pyrite-type zinc dioxide, F$_\text{O}$, in equilibrium with the phases into which the crystal would decompose | r2SCAN with HSE06 band edges (remark: further charges may be stable) | defect formation energy with E$_{F}$ halfway between the VBM and CBM: -0.36 eV
YFeGa (C2/m) | DFT-r2SCAN | principal component of the electric field gradient at the yttrium site: -3.55 ×10²¹ V/m² | (V$_{xx}$ − V$_{yy}$)/V$_{zz}$ at the Y site: 0.03 | principal component of the electric field gradient at the iron site: -6.60 ×10²¹ V/m² | (V$_{xx}$ − V$_{yy}$)/V$_{zz}$ at the Fe site: 0.76 | principal component of the electric field gradient at the gallium site: 8.59 ×10²¹ V/m² | (V$_{xx}$ − V$_{yy}$)/V$_{zz}$ at the Ga site: 0.60
Sr$_{2}$AgZn (P4/mmm) | DFT-PBEsol | lowest optical-branch frequency at the BZ center (negative for an imaginary mode): 64.15 cm⁻¹ | ρ$_{ph}$(300 K) in the ab plane: 23.91 μΩ-cm | 300 K lattice-scattering resistivity along c: 22.84 μΩ-cm | electron-phonon interaction constant lambda: 0.494 | electronic mean free path at T = 300 K: 5.607 nm
GaTiF$_{6}$ (P-1), at 600 K | r2SCAN+U | volumetric heat capacity at constant volume: 3.14 MJ/(m³ K)
CsCeO(AsO$_{4}$) (C2/c) | DFT-r2SCAN | NN As–O separation: 1.70 angstrom | NN Ce–O separation: 2.10 angstrom | NN Cs–O separation: 2.92 angstrom
Ca2O6RuSb (P2_1/c), T/K = 600 | DFT-r2SCAN | lattice thermal conductivity: 3.4 W/mK | lattice thermal conductivity κ$_{pure}$ of isotopically pure material: 3.4 W/mK | κ$_{L}$ at 100 nm grain size: 2.9 W/mK | lattice component of thermal diffusivity: 1.0 mm²/s | volumetric heat capacity at constant volume: 3.28 MJ/(m³ K) | heat-capacity-weighted relative anharmonic linewidth (% of phonon frequency): 4.2
LaAuSe$_{2}$ (Pbcm) | r2SCAN+rVV10 | avg. Bader charge (La): 1.84 e | avg. Bader charge (Au): -0.17 e | avg. Bader charge (Se): -0.83 e
Heusler Ni$_{2}$HfAl | linear response in r2SCAN | e-ph coupling parameter λ from the r²SCAN meta-GGA: 0.67
Pnnm NiSb2(101) on Fm-3m RbF(100) | r2SCAN+rVV10 (remark: this method failed a lab check: work of separation) | interfacial work of separation: 0.21 J m⁻²
Cu$_{2}$Al (Cmcm) | DFT-r2SCAN | bulk modulus B: 146 GPa
Ca3MgO4 (Cmmm) | DFT-r2SCAN | electron density-of-states effective mass: 0.69 m0 | N$_{c}$ at 300 K: 1.5e+19 cm^-3 | energy offset of the second conduction band from the first: 0.21 eV | effective mass of a hole (m*$_{h}$): 1.5 m0 | m$_{h}$* (DOS): 2.9 m0 | effective DOS N$_{v}$ (T = 300 K): 1.2e+20 cm^-3
zinc blende magnesium selenide, +2.4% biaxial strain in the (111) plane | DFT (LDA) (remark: without LO-TO splitting) | highest phonon wavenumber at q = 0 (without LO–TO splitting): 269 cm⁻¹
distorted perovskite strontium hafnium sulfide, Sr$_\text{Hf}$ | DFT-HSE06 (remark: further charges may be stable) | E(0/2-) - E$_{VBM}$: 0.99 eV | E$_{CBM}$ - E(0/2-): 1.33 eV
CrFeCoRu (Pmm2), 4 + 4 superlattice | MACE-MPA-0 (machine-learned potential) | enthalpy of formation: 0.09 eV per atom
RbBaCu$_{2}$F$_{8}$ (I-4) | DFT-HSE06 | calculated VBM–CBM gap: 0.83 eV
Mg$_{3}$CdTe$_{4}$ (P-43m), CB electrons | r2SCAN with spin–orbit coupling | maximum S²σ/τ at 300 K for abs(S) ≥ 100 μV/K: 1.8 ×10¹⁰ W/(m K² s) | maximum S²σ/τ at 600 K for abs(S) ≥ 100 μV/K: 7.5 ×10¹⁰ W/(m K² s) | maximum S²σ/τ at 900 K for abs(S) ≥ 100 μV/K: 16 ×10¹⁰ W/(m K² s)
Ba$_{2}$PbThO$_{6}$ (P2$_{1}$/c) | DFT-r2SCAN | energy above the convex hull: 22 meV per atom | cohesion energy: 5.78 eV per atom | crystal density: 7.90 g/cm³ | E$_{form}$ (SOC): -2.765 eV per atom
Cu$_{0.254}$Co$_{0.746}$ (Fm-3m), chemically disordered alloy | DFT-r2SCAN | average magnitude of the local Co spin moment (atomic spheres): 1.94 μ_B | average magnitude of the local Cu spin moment (atomic spheres): 0.05 μ_B
BaMg$_{3}$Ag (P2$_{1}$/m) | DFT-r2SCAN (remark: metallic, and in good metals electrons carry most of the heat) | bulk-to-shear modulus ratio: 3.02 | speed of sound (longitudinal): 3.40 km s⁻¹ | shear sound velocity: 1.63 km s⁻¹ | average acoustic velocity: 1.83 km s⁻¹ | Debye temperature T$_{D}$: 180 K | minimal lattice thermal conductivity (k$_{min}$): 0.40 W/mK
RbDyO$_{2}$ (R-3m), Mn$_\text{Dy}$ | r2SCAN with HSE06 band edges | E$_{ZPL}$ (electron capture, initial charge +1): 2.77 eV | Franck-Condon shift d$_{FC}$ for capture of an electron by a center of charge +1: 1.65 eV | average phonon energy ⟨ħω⟩ for electron trapping at a defect of charge +1: 51 meV | lower-bound Huang-Rhys factor for capture of an electron by the defect with charge +1: 32.3 | configuration-coordinate crossing-point barrier for electron capture by the +1 charge state: 0.19 eV | luminescence peak if a centre of charge +1 captures an electron radiatively: 1.12 eV
a-Nb$_{0.68}$La$_{0.32}$O$_{2.18}$ | r2SCAN+rVV10 (remark: a learned potential made the glass) | mean Z*_La: 4.57 e | mean Z*_Nb: 5.58 e | mean Z*_O: -2.41 e
Y$_{2}$FeRu (I4/mmm), double counting: fixed, bands: r2scan, kelvin: 600 | r2SCAN+DMFT at 600 K with a fixed double counting, paramagnetic | paramagnetic DMFT band gap: 0.0 eV | largest long-time local moment (z component, paramagnetic DMFT): 1.40 μ_B | maximum DMFT instantaneous local moment √⟨m_z²⟩: 2.04 μ_B
Ti$_{2}$NiZn$_{5}$ (I4/mmm) | MACE-MPA-0 (machine-learned potential) | volume: 14.4 Å³/atom
YGaBr$_{6}$ (Fm-3m) | SevenNet-0 (machine-learned potential) | arithmetic mean of the Voigt and Reuss shear moduli: 13.58 GPa | isotropic Young's modulus in the Voigt–Reuss–Hill (VRH) scheme: 34.98 GPa | elastic stiffness constant C$_{11}$: 58.16 GPa | elastic stiffness constant C$_{12}$: 12.25 GPa | elastic stiffness constant C$_{44}$: 9.41 GPa | Voigt-Reuss-Hill Poisson ratio ν$_{VRH}$: 0.288